First-principles data

When SnHgAg2SeS3 [Cm] is calculated with r²SCAN+rVV10 shifted to the HSE06 gap, the calculated offset of the absorption onset above the band gap is 0.04 eV, the direct absorption onset at α = 10 μm⁻¹ is 2.13 eV, the α_direct at λ = 589 nm is 9.6 per μm and the ideal solar conversion efficiency of a 0.5 micron thick PV cell without phonon-assisted absorption is 25.2 %. We ran r²SCAN+rVV10 on C10H18N2O8Zn [P2_1/c] and found that its electron density-of-states effective mass is 26 m_e, its electron effective density of states (Nc) at 300 K is 3.4e+21 cm⁻³, its energy separation to the next conduction band is 0.00 eV, its hole effective mass is 2.5 m_e, its hole density-of-states effective mass is 4.2 m_e and its effective density of states in the valence band at 300 K is 2.2e+20 cm⁻³. When the 119Sn Mössbauer spectrum of Sn2CaBa3O9 [P-3m1] is calculated with r2SCAN, the δ(Sn) relative to CaSnO3 or SnO2 is 0.08 mm/s, the quadrupolar splitting for Sn is -0.01 mm/s, the electric field gradient V_zz at Sn is 0.061 ×10²¹ V/m² and the asymmetry parameter of the electric field gradient at Sn is 0.00. We ran r²SCAN shifted to the HSE06 gap on PaPbF6 [Fm-3m] and found that its direct absorption onset at α = 10 μm⁻¹ is 5.92 eV, its α_direct at λ = 589 nm is 0.00 per μm and its ideal solar conversion efficiency of a 0.5 micron thick PV cell without phonon-assisted absorption is 0.0 %. We ran r2SCAN on Au9Ag2Sr3 [Immm] and found that its volume-normalised absorption cross-section of a small spherical particle in water over 400–700 nm is 29 μm²/μm³ and its volume-normalised absorption cross-section of a small spherical particle in water over 700–1350 nm is 4.8 μm²/μm³. We ran PBEsol on Cu2InAlTe4 [I-4] and found that its bulk elastic modulus is 54 GPa. We ran r²SCAN+rVV10 on SiO2 (001) (I-42d)/cubic RbCaF3 (100) and found that its minimum atom–atom distance between film and substrate is 1.61 angstrom. We ran r2SCAN on Ti3MoZn [Cmcm] and found that its density of states at the Fermi level is 0.75 per eV per atom. We ran r²SCAN+rVV10 with HSE06 band edges on F at the Te position (FTe) in HgMg2Te3 [Cc] (Wyckoff 4a (0.37, 0.09, 0.12), at the chemical potential limit that most favors the defect) and found that its defect formation energy at the valence band maximum (q = +1) is 0.40 eV, its defect formation energy at the valence band maximum (q = -1) is 2.82 eV, its defect formation energy at the valence band maximum (q = -2) is 5.02 eV and its defect formation energy at the valence band maximum (q = -3) is 6.73 eV. We ran r2SCAN on GaZn4Sr2 [P2_1/m] and found that its Zn 3d orbital occupancy per atom is 10, its Zn 3d-band center vs. E_F (occupied states) is -7.46 eV, its Ga 4s orbital occupancy per atom is 1.7, its Ga 4s-band center vs. E_F (occupied states) is -6.05 eV, its Ga 4p orbital occupancy per atom is 3.5 and its Ga 4p-band center vs. E_F (occupied states) is -1.94 eV. We ran r2SCAN on MgBa2C6O6N6 [R-3] (600 K) and found that its lattice thermal conductivity is 2.0 W m-1 K-1, its isotopically pure lattice thermal conductivity is 2.0 W m-1 K-1, its phonon thermal conductivity for a grain size of 100 nm is 1.7 W m-1 K-1, its thermal diffusivity α (lattice only) is 0.70 mm²/s, its heat capacity at constant volume (C_v) is 2.84 MJ/(m³ K) and its anharmonic phonon line width in % of frequency (heat-capacity-weighted average) is 3.9. We ran r2SCAN on Pt4Pd3Mo2 [C2/m] and found that its stiffness matrix element C44 is 144 GPa, its stiffness matrix element C55 is 94.9 GPa, its stiffness matrix element C66 is 151 GPa, its stiffness matrix element C15 is 32.0 GPa, its stiffness matrix element C25 is -1.6 GPa and its stiffness matrix element C35 is -35.9 GPa. We ran r2SCAN on Mg3Rh2Pt [Cmmm] and found that its free-carrier plasma energy without interband screening is 6.17 eV, its minimum unscreened plasma energy over polarizations is 6.05 eV, its lowest bulk plasmon energy is 15.29 eV, its negative of the ratio of the real to the imaginary part of the permittivity at 633 nm is 0.52, its solar absorptance α_s (opaque) is 32 % and its T_lum (film thickness 10 nm) is 29 %. We ran r²SCAN+rVV10 on C17H13F3O2S [P-1] and found that its avg. Bader charge (C) is 0.17 e, its avg. Bader charge (H) is 0.11 e, its avg. Bader charge (O) is -1.23 e, its avg. Bader charge (S) is 0.24 e and its avg. Bader charge (F) is -0.68 e. When a (112) slab of IrNi [I4_1/amd] (IrNi-terminated, with IrNi beneath) is calculated with r2SCAN, the vacuum work function is 5.32 eV. When Cu2YLaO2S2 [P4mm] is calculated with r2SCAN, the vibrational free energy at 50 K is 40 meV/atom, the vibrational free energy at 100 K is 37 meV/atom, the vibrational free energy at 200 K is 19 meV/atom, the vibrational free energy at 298 K is -8 meV/atom, the vibrational free energy at 600 K is -132 meV/atom and the vibrational free energy at 1000 K is -355 meV/atom. We ran r2SCAN on ZnCu2NiLa [Imm2] and found that its volume-normalised absorption cross-section of a small spherical particle in water over 400–700 nm is 18 μm²/μm³ and its volume-normalised absorption cross-section of a small spherical particle in water over 700–1350 nm is 4.7 μm²/μm³. We ran r²SCAN+rVV10 on amorphous Ge27Se50S23 (remark: a learned potential made the glass) and found that its specific heat capacity in the harmonic approximation at 500 K is 0.364 kJ/(kg K) and its specific heat capacity in the harmonic approximation at 600 K is 0.367 kJ/(kg K). We ran a calculation of effective masses (r²SCAN on HSE06+D3's structure, without spin-orbit coupling) on In2S5 [C2/c] and found that its energy separation to the next band at the valence band maximum is 0.06 eV. We ran r2SCAN on WCrSi4 [P4/mmm] and found that its interband ε_2 at 0.5 eV is 2.7, its interband ε_2 at 0.75 eV is 2.0, its interband ε_2 at 1 eV is 5.2, its interband ε_2 at 1.25 eV is 8.6, its interband ε_2 at 1.5 eV is 8.8 and its interband ε_2 at 2 eV is 9.5. We ran r²SCAN + SOC on electrons in Bi2O2(SeO4) [Ccce] and found that its maximum PF/τ at 300 K is 3.4 ×10¹⁰ W/(m K² s), its maximum PF/τ at 600 K is 9.4 ×10¹⁰ W/(m K² s) and its maximum PF/τ at 900 K is 16 ×10¹⁰ W/(m K² s). We ran r²SCAN+rVV10 on chalcopyrite AgGaSe2 [I-42d] and found that its energy above hull (E_hull) is 0.0 meV/atom, its atomization energy per atom is 3.42 eV per atom and its crystal density is 5.69 g/cm^3. When it is measured, the cohesive energy is 3.651 eV per atom (mass spectrometry) and the density is 5.84 g/cm³ (chalcopyrite, X-ray). When Ga2AuPdMg2Li2 [P-4m2] is calculated with r2SCAN, the calculated band gap is 0.00 eV. When Mg70Ag15Cu15 glass is calculated with r2SCAN (remark: a learned potential made the glass; this method failed its lab check), the total thermal conductivity (T = 100 K) is 3.99 W m-1 K-1, the total thermal conductivity (T = 150 K) is 5.50 W m-1 K-1, the total thermal conductivity (T = 200 K) is 6.82 W m-1 K-1, the total thermal conductivity (T = 250 K) is 8.14 W m-1 K-1, the total thermal conductivity (T = 400 K) is 12.8 W m-1 K-1 and the total thermal conductivity (T = 500 K) is 16.7 W m-1 K-1. We ran r2SCAN on MnY3O7 [C222_1] and found that its net magnetic moment μ is 0.00 Bohr magnetons per atom. We ran r2SCAN on TiNbVB6 [P-6m2] and found that its mean atomic volume is 8.5 A^3/atom. We ran r2SCAN on CdBaP2O7 [P-1] and found that its average on-site harmonic force constant for barium is 96 N/m, its average on-site harmonic force constant for cadmium is 138 N/m, its average on-site harmonic force constant for phosphorus is 999 N/m and its average on-site harmonic force constant for oxygen is 341 N/m. When CdSnAsP [I212121] (at 300 K) is calculated with r²SCAN+rVV10, the frequency at 50% cumulative lattice thermal conductivity for 100 nm grains is 45 cm^-1 and the frequency at 90% cumulative lattice thermal conductivity for 100 nm grains is 111 cm^-1. When amorphous (SiO2)0.78(MgO)0.22 is calculated with r²SCAN+rVV10 (remark: a learned potential made the glass), the Cahill–Pohl κ_min at 300 K is 1.0 W m-1 K-1, the high-temperature k_min from the Cahill model is 1.2 W m-1 K-1, the longitudinal speed of sound is 5.83 km/s and the transverse sound velocity is 3.34 km/s. When Cr2FeRbO8 [Pnma] is calculated with r²SCAN+U, the hydrostatic pressure coefficient of the energy gap is 2.2 meV/GPa, the calculated volume deformation potential of the band gap a_V is -0.07 eV, the calculated hydrostatic deformation potential of the lowest direct gap (dE/d ln V) is 0.27 eV, the normalized volume derivative of the magnetic moment, (V/M)(dM/dV) is 0.02 and the bulk modulus −V(∂P/∂V) is 30.6 GPa. When a (001) slab of RbSb2PO12S2 [P-1] (terminated by half a layer of O, with S, 2 O, half a layer of O and Rb beneath, from the bulk band edges) is calculated with r2SCAN, the surface EA is 3.59 eV. When Ca2BrF3 [Pn-3m] is calculated with r2SCAN (remark: doubtful), the orientationally averaged effective hole mass (harmonic average) is 1.134 m_e.